Q: What does r²SCAN+U give for NiBi$_2$YO$_6$ (R3, No. 146)?
A: The net spin moment is 0.0 μ_B/atom.

Task: estimate the optB88-vdW+U+SOC result for AlCu$_2$Eu (R-3m, No. 166).
Answer: net spin moment 1.8 μ_B/atom